At the r²SCAN level, LaNiRhB2C (I-4m2, #119) shows an energy above hull of 0.0 meV/atom, a cohesive energy of 6.27 eV/atom, a states at Fermi level of 0.17 per eV per atom, an unenhanced Sommerfeld coefficient of 2.46 mJ/(mol K²) and a density of 7.52 g/cm³.

At the r²SCAN level, Fe3Rh4Sn (P4/mmm, #123) shows an energy above hull of 34 meV/atom, a cohesive energy of 5.15 eV/atom, a states at Fermi level of 0.35 per eV per atom, an unenhanced Sommerfeld coefficient of 6.64 mJ/(mol K²), a density of 10.29 g/cm³ and a formation energy with spin-orbit coupling of -0.272 eV/atom.

According to r2SCAN+rVV10, amorphous Hf36Si26Nb23Y15 oxide (remark: a learned potential made the glass) has a vibrational entropy at 300 K of 2.23 k_B per atom and a zero-point energy of 77.4 meV/atom.

According to r²SCAN, Mn3Au11 (C2/m) has an energy above hull of 3 meV/atom, a cohesive energy of 3.59 eV/atom, a states at Fermi level of 0.29 per eV per atom, an unenhanced Sommerfeld coefficient of 9.5 mJ/(mol K²), a density of 16.24 g/cm³ and a formation energy with spin-orbit coupling of -0.217 eV/atom.

At the r²SCAN level, Mg2RhIn2 (Ibam, #72) shows an energy above hull of 95 meV/atom, a cohesive energy of 3.01 eV/atom, a states at Fermi level of 0.48 per eV per atom, an unenhanced Sommerfeld coefficient of 5.60 mJ/(mol K²) and a density of 5.88 g/cm³.

According to r2SCAN+rVV10, BiSF (Pnma, #62) has an isochoric heat capacity (50 K) of 22.5 J/(mol K), an isochoric heat capacity (100 K) of 45.0 J/(mol K), an isochoric heat capacity (200 K) of 64.2 J/(mol K), an isochoric heat capacity (298 K) of 69.6 J/(mol K), an isochoric heat capacity (600 K) of 73.5 J/(mol K) and an isochoric heat capacity (1000 K) of 74.4 J/(mol K).

At the r²SCAN level, CuGe2P3 (Imm2, #44) shows an energy above hull of 5 meV/atom, a cohesive energy of 3.77 eV/atom, a states at Fermi level of 0.03 per eV per atom, an unenhanced Sommerfeld coefficient of 0.48 mJ/(mol K²) and a density of 4.37 g/cm³. In experiments on CuGe2P3 (phase not stated), the density is 4.318 g/cm³.

According to a learned potential, harmonic, on a structure that the potential relaxed and DFT didn't, LiC5 (C2/m, #12) has a ratio of the lowest phonon gap's upper edge to its lower (1 if there is no gap) by a learned potential of 1, a zero-point energy by a learned potential of 144.0 meV per atom and a vibrational entropy at 298 K by a learned potential of 48.0 J/(mol K).

At the PBEsol+DMFT level, VPt4Ge3 (I4/mmm, #139) (on the lattice of VRu4Ge3) shows an electronic heat capacity coefficient γ of 66.488 mJ/(mol K²).

According to r²SCAN, HoSeF (Pnma) has an isochoric heat capacity (50 K) of 23.4 J/(mol K), an isochoric heat capacity (100 K) of 46.2 J/(mol K), an isochoric heat capacity (200 K) of 63.3 J/(mol K), an isochoric heat capacity (298 K) of 69.0 J/(mol K), an isochoric heat capacity (600 K) of 73.2 J/(mol K) and an isochoric heat capacity (1000 K) of 74.1 J/(mol K).

At the r2SCAN+rVV10 level, amorphous Zn64Ge30In6 oxide (remark: a learned potential made the glass) shows a vibrational entropy at 300 K of 2.61 k_B per atom and a zero-point energy of 65.6 meV/atom.

At the r²SCAN level, Li6Zr2O7 (C2/c, #15) shows an isochoric heat capacity (50 K) of 24 J/(mol K), an isochoric heat capacity (100 K) of 92 J/(mol K), an isochoric heat capacity (200 K) of 219 J/(mol K), an isochoric heat capacity (298 K) of 284 J/(mol K), an isochoric heat capacity (600 K) of 346 J/(mol K) and an isochoric heat capacity (1000 K) of 364 J/(mol K).

At the r²SCAN level, Li4RhH4 (I4/m, #87) shows an energy above hull of 0.0 meV/atom, a cohesive energy of 2.80 eV/atom, a states at Fermi level of 0.13 per eV per atom, an unenhanced Sommerfeld coefficient of 2.61 mJ/(mol K²) and a density of 2.81 g/cm³. Measurements on Li4RhH4 (I4/m) find a density of 2.707 g/cm³ (tetragonal, single crystal, single-crystal X-ray diffraction).

According to r2SCAN+rVV10, CsAuS3 (C2/c, #15) has an isochoric heat capacity (50 K) of 56.5 J/(mol K), an isochoric heat capacity (100 K) of 81.5 J/(mol K), an isochoric heat capacity (200 K) of 105.5 J/(mol K), an isochoric heat capacity (298 K) of 114.5 J/(mol K), an isochoric heat capacity (600 K) of 122.0 J/(mol K) and an isochoric heat capacity (1000 K) of 123.5 J/(mol K).

At the r²SCAN level, Ti6Fe5Ru (Immm, #71) shows an energy above hull of 11 meV/atom, a cohesive energy of 5.13 eV/atom, a states at Fermi level of 0.19 per eV per atom, an unenhanced Sommerfeld coefficient of 5.3 mJ/(mol K²) and a density of 7.11 g/cm³.

According to r²SCAN, Na3PaHf2S6 (C2/m) has an energy above hull of 62 meV/atom, a cohesive energy of 5.01 eV/atom, a states at Fermi level of 0.34 per eV per atom, an unenhanced Sommerfeld coefficient of 9.6 mJ/(mol K²), a density of 5.74 g/cm³ and a formation energy with spin-orbit coupling of -1.668 eV/atom.

At the r²SCAN level, Ti2Pd2Sn (Cmcm, #63) shows an energy above hull of 58 meV/atom, a cohesive energy of 4.71 eV/atom, a states at Fermi level of 0.50 per eV per atom, an unenhanced Sommerfeld coefficient of 5.95 mJ/(mol K²), a density of 8.54 g/cm³ and a formation energy with spin-orbit coupling of -0.542 eV/atom.

At the r²SCAN level, AcFePH (P4/nmm) shows an energy above hull of 43 meV/atom, a cohesive energy of 4.33 eV/atom, a states at Fermi level of 0.10 per eV per atom, an unenhanced Sommerfeld coefficient of 0.96 mJ/(mol K²), a density of 7.50 g/cm³ and a formation energy with spin-orbit coupling of -0.856 eV/atom.

At the r²SCAN level, LiSr2Pt4Ge3 (P-4m2, #115) shows an energy above hull of 0.0 meV/atom, a cohesive energy of 4.82 eV/atom, a states at Fermi level of 0.47 per eV per atom, an unenhanced Sommerfeld coefficient of 11.1 mJ/(mol K²), a density of 10.12 g/cm³ and a formation energy with spin-orbit coupling of -0.840 eV/atom.

According to PBEsol+DMFT, RhNi2Ag3 (P4/mmm, #123) (on the lattice of RhNi2Zn3) has an electronic heat capacity coefficient γ of 38.850 mJ/(mol K²).

According to PBEsol+DMFT, RhNiCu2 (Fm-3m) has an electronic heat capacity coefficient γ of 43.00 mJ/(mol K²).

According to r²SCAN, LaRh2Ga (Pmmn, #59) has an energy above hull of 77 meV/atom, a cohesive energy of 5.20 eV/atom, a states at Fermi level of 0.36 per eV per atom, an unenhanced Sommerfeld coefficient of 3.36 mJ/(mol K²) and a density of 8.86 g/cm³.

According to r²SCAN, Sc2InIrO8 (Cmmm, #65) has an energy above hull of 93 meV/atom, a cohesive energy of 5.50 eV/atom, a states at Fermi level of 0.16 per eV per atom, an unenhanced Sommerfeld coefficient of 4.6 mJ/(mol K²), a density of 6.02 g/cm³ and a formation energy with spin-orbit coupling of -2.148 eV/atom.

At the PBEsol+DMFT level, CrCo5Cu2 (I4/mmm, #139) shows an electronic heat capacity coefficient γ of 66.928 mJ/(mol K²).